First-principles data

Calculations on KY(BH₄)₄ (potassium yttrium borohydride) (Cmcm) with r²SCAN shifted to the HSE06 gap yield an absorption threshold for vertical transitions at α = 1 μm⁻¹ of 7.48 eV, a calculated absorption onset relative to the band gap of 0.16 eV, an absorption threshold for vertical transitions at α = 10 μm⁻¹ of 7.57 eV, a 589 nm absorption coefficient due to k-conserving transitions of 0.00 per μm and a η_max of an ideal 0.5 μm thick solar cell (direct transitions only) of 0.0 %.
With r²SCAN+rVV10 shifted to the HSE06 gap, we obtain for Zn(H₂PO₄)₂·2H₂O (P2₁/c) an absorption threshold for vertical transitions at α = 1 μm⁻¹ of 8.00 eV, a calculated absorption onset relative to the band gap of 0.95 eV, an absorption threshold for vertical transitions at α = 10 μm⁻¹ of 8.83 eV, a 589 nm absorption coefficient due to k-conserving transitions of 0.00 per μm and a η_max of an ideal 0.5 μm thick solar cell (direct transitions only) of 0.0 %.
Calculations on SrHf₂F₁₀ (C2/c) with r²SCAN shifted to the HSE06 gap yield an absorption threshold for vertical transitions at α = 1 μm⁻¹ of 9.26 eV, a calculated absorption onset relative to the band gap of 0.22 eV, an absorption threshold for vertical transitions at α = 10 μm⁻¹ of 9.94 eV, a 589 nm absorption coefficient due to k-conserving transitions of 0.00 per μm and a η_max of an ideal 0.5 μm thick solar cell (direct transitions only) of 0.0 %.
With r²SCAN shifted to the HSE06 gap, we obtain for Ca2AuO2Cl (R-3m) an absorption threshold for vertical transitions at α = 1 μm⁻¹ of 4.11 eV, a calculated absorption onset relative to the band gap of 0.09 eV, an absorption threshold for vertical transitions at α = 10 μm⁻¹ of 4.18 eV, a 589 nm absorption coefficient due to k-conserving transitions of 0.00 per μm and a η_max of an ideal 0.5 μm thick solar cell (direct transitions only) of 0.0 %.
Calculations on Ba₂CdBr₆ (P2₁/c) with r²SCAN+rVV10 shifted to the HSE06 gap yield an absorption threshold for vertical transitions at α = 1 μm⁻¹ of 4.79 eV, a calculated absorption onset relative to the band gap of 0.13 eV, an absorption threshold for vertical transitions at α = 10 μm⁻¹ of 5.25 eV, a 589 nm absorption coefficient due to k-conserving transitions of 0.00 per μm and a η_max of an ideal 0.5 μm thick solar cell (direct transitions only) of 0.0 %.
Calculations on Mg(ClO₄)₂ (magnesium perchlorate) (P2₁/c) with r²SCAN shifted to the HSE06 gap yield an absorption threshold for vertical transitions at α = 1 μm⁻¹ of 8.66 eV, a calculated absorption onset relative to the band gap of 0.79 eV, an absorption threshold for vertical transitions at α = 10 μm⁻¹ of 9.05 eV, a 589 nm absorption coefficient due to k-conserving transitions of 0.00 per μm and a η_max of an ideal 0.5 μm thick solar cell (direct transitions only) of 0.0 %.
With r²SCAN+rVV10 shifted to the HSE06 gap, we obtain for C₉H₂₄CoNP₂S (P1̄) an absorption threshold for vertical transitions at α = 1 μm⁻¹ of 4.31 eV, a calculated absorption onset relative to the band gap of 0.20 eV, an absorption threshold for vertical transitions at α = 10 μm⁻¹ of 4.54 eV, a 589 nm absorption coefficient due to k-conserving transitions of 0.00 per μm and a η_max of an ideal 0.5 μm thick solar cell (direct transitions only) of 0.0 %.
With r²SCAN+U shifted to the HSE06 gap, we obtain for BeNiGe₂O₆ (C2/c) an absorption threshold for vertical transitions at α = 1 μm⁻¹ of 5.25 eV, a calculated absorption onset relative to the band gap of 0.42 eV, an absorption threshold for vertical transitions at α = 10 μm⁻¹ of 5.84 eV, a 589 nm absorption coefficient due to k-conserving transitions of 0.00 per μm and a η_max of an ideal 0.5 μm thick solar cell (direct transitions only) of 0.0 %.
Calculations on FrNaBr₂ (P4/nmm) with r²SCAN+rVV10 shifted to the HSE06 gap yield an absorption threshold for vertical transitions at α = 1 μm⁻¹ of 5.18 eV, a calculated absorption onset relative to the band gap of 0.08 eV, an absorption threshold for vertical transitions at α = 10 μm⁻¹ of 6.17 eV, a 589 nm absorption coefficient due to k-conserving transitions of 0.00 per μm and a η_max of an ideal 0.5 μm thick solar cell (direct transitions only) of 0.0 %.
With r²SCAN shifted to the HSE06 gap, we obtain for TmBO3 (C2/c) (remark: 4f levels left out) an absorption threshold for vertical transitions at α = 1 μm⁻¹ of 7.75 eV, a calculated absorption onset relative to the band gap of 0.20 eV, an absorption threshold for vertical transitions at α = 10 μm⁻¹ of 8.09 eV, a 589 nm absorption coefficient due to k-conserving transitions of 0.00 per μm and a η_max of an ideal 0.5 μm thick solar cell (direct transitions only) of 0.0 %.
With r²SCAN+U shifted to the HSE06 gap, we obtain for Zn₂CoWO₆ (R3) an absorption threshold for vertical transitions at α = 1 μm⁻¹ of 3.48 eV, a calculated absorption onset relative to the band gap of 0.15 eV, an absorption threshold for vertical transitions at α = 10 μm⁻¹ of 3.79 eV, a 589 nm absorption coefficient due to k-conserving transitions of 0.00 per μm and a η_max of an ideal 0.5 μm thick solar cell (direct transitions only) of 1.5 %.
With r²SCAN shifted to the HSE06 gap, we obtain for La2ZnPdO6 (P21/c) an absorption threshold for vertical transitions at α = 1 μm⁻¹ of 3.27 eV, a calculated absorption onset relative to the band gap of 0.33 eV, an absorption threshold for vertical transitions at α = 10 μm⁻¹ of 3.54 eV, a 589 nm absorption coefficient due to k-conserving transitions of 0.00 per μm and a η_max of an ideal 0.5 μm thick solar cell (direct transitions only) of 2.7 %.
Calculations on RbCeZn₂Cl₈ (R3̄) with r²SCAN+U shifted to the HSE06 gap yield an absorption threshold for vertical transitions at α = 1 μm⁻¹ of 6.20 eV, a calculated absorption onset relative to the band gap of 1.33 eV, an absorption threshold for vertical transitions at α = 10 μm⁻¹ of 7.64 eV, a 589 nm absorption coefficient due to k-conserving transitions of 0.00 per μm and a η_max of an ideal 0.5 μm thick solar cell (direct transitions only) of 0.0 %.
With r²SCAN+rVV10 shifted to the HSE06 gap, we obtain for CH₅MnO₄P (Pnma) an absorption threshold for vertical transitions at α = 1 μm⁻¹ of 5.68 eV, a calculated absorption onset relative to the band gap of 0.54 eV, an absorption threshold for vertical transitions at α = 10 μm⁻¹ of 8.08 eV, a 589 nm absorption coefficient due to k-conserving transitions of 0.00 per μm and a η_max of an ideal 0.5 μm thick solar cell (direct transitions only) of 0.0 %.
With r²SCAN shifted to the HSE06 gap, we obtain for Sr₃BiAlO₆ (P2₁/c) an absorption threshold for vertical transitions at α = 1 μm⁻¹ of 4.03 eV, a calculated absorption onset relative to the band gap of 0.95 eV, an absorption threshold for vertical transitions at α = 10 μm⁻¹ of 4.26 eV, a 589 nm absorption coefficient due to k-conserving transitions of 0.00 per μm and a η_max of an ideal 0.5 μm thick solar cell (direct transitions only) of 0.0 %.
With r²SCAN shifted to the HSE06 gap with spin–orbit coupling, we obtain for Fr₃Ca₂I₂Cl₅ (I4/mmm) an absorption threshold for vertical transitions at α = 1 μm⁻¹ of 5.09 eV, a calculated absorption onset relative to the band gap of 0.14 eV, an absorption threshold for vertical transitions at α = 10 μm⁻¹ of 5.71 eV, a 589 nm absorption coefficient due to k-conserving transitions of 0.00 per μm and a η_max of an ideal 0.5 μm thick solar cell (direct transitions only) of 0.0 %.
Calculations on Cs4B9Se9 (P-1) with r²SCAN+rVV10 shifted to the HSE06 gap yield an absorption threshold for vertical transitions at α = 1 μm⁻¹ of 3.49 eV, a calculated absorption onset relative to the band gap of 0.16 eV, an absorption threshold for vertical transitions at α = 10 μm⁻¹ of 3.96 eV, a 589 nm absorption coefficient due to k-conserving transitions of 0.00 per μm and a η_max of an ideal 0.5 μm thick solar cell (direct transitions only) of 1.3 %.
With r²SCAN shifted to the HSE06 gap, we obtain for thortveitite-type cadmium pyrovanadate an absorption threshold for vertical transitions at α = 1 μm⁻¹ of 4.21 eV, a calculated absorption onset relative to the band gap of 0.25 eV, an absorption threshold for vertical transitions at α = 10 μm⁻¹ of 4.28 eV, a 589 nm absorption coefficient due to k-conserving transitions of 0.00 per μm and a η_max of an ideal 0.5 μm thick solar cell (direct transitions only) of 0.0 %.
With r²SCAN shifted to the HSE06 gap, we obtain for Cs₂Pb₂Si₂O₇ (P3̄m1) an absorption threshold for vertical transitions at α = 1 μm⁻¹ of 4.50 eV, a calculated absorption onset relative to the band gap of 0.05 eV, an absorption threshold for vertical transitions at α = 10 μm⁻¹ of 4.61 eV, a 589 nm absorption coefficient due to k-conserving transitions of 0.00 per μm and a η_max of an ideal 0.5 μm thick solar cell (direct transitions only) of 0.0 %.
Calculations on NiSb₂F₈·6H₂O (P2₁/c) with r²SCAN+U+rVV10 shifted to the HSE06 gap yield an absorption threshold for vertical transitions at α = 1 μm⁻¹ of 6.50 eV, a calculated absorption onset relative to the band gap of 0.18 eV, an absorption threshold for vertical transitions at α = 10 μm⁻¹ of 6.96 eV, a 589 nm absorption coefficient due to k-conserving transitions of 0.00 per μm and a η_max of an ideal 0.5 μm thick solar cell (direct transitions only) of 0.0 %.
With r²SCAN+rVV10 shifted to the HSE06 gap, we obtain for Na₂CdBr₂Cl₂ (Cmmm) an absorption threshold for vertical transitions at α = 1 μm⁻¹ of 4.97 eV, a calculated absorption onset relative to the band gap of 0.59 eV, an absorption threshold for vertical transitions at α = 10 μm⁻¹ of 5.42 eV, a 589 nm absorption coefficient due to k-conserving transitions of 0.00 per μm and a η_max of an ideal 0.5 μm thick solar cell (direct transitions only) of 0.0 %.
Calculations on Cu₂TiF₈ (C2/m) with r²SCAN+rVV10 shifted to the HSE06 gap yield an absorption threshold for vertical transitions at α = 1 μm⁻¹ of 4.98 eV, a calculated absorption onset relative to the band gap of 0.06 eV, an absorption threshold for vertical transitions at α = 10 μm⁻¹ of 5.80 eV, a 589 nm absorption coefficient due to k-conserving transitions of 0.00 per μm and a η_max of an ideal 0.5 μm thick solar cell (direct transitions only) of 0.0 %.
Calculations on GaSiF₅ (Immm) with r²SCAN shifted to the HSE06 gap yield an absorption threshold for vertical transitions at α = 1 μm⁻¹ of 4.94 eV, a calculated absorption onset relative to the band gap of 0.03 eV, an absorption threshold for vertical transitions at α = 10 μm⁻¹ of 4.94 eV, a 589 nm absorption coefficient due to k-conserving transitions of 0.00 per μm and a η_max of an ideal 0.5 μm thick solar cell (direct transitions only) of 0.0 %.
With r²SCAN shifted to the HSE06 gap, we obtain for Na₄B₂O₅ (C2/c) an absorption threshold for vertical transitions at α = 1 μm⁻¹ of 6.35 eV, a calculated absorption onset relative to the band gap of 0.68 eV, an absorption threshold for vertical transitions at α = 10 μm⁻¹ of 7.54 eV, a 589 nm absorption coefficient due to k-conserving transitions of 0.00 per μm and a η_max of an ideal 0.5 μm thick solar cell (direct transitions only) of 0.0 %.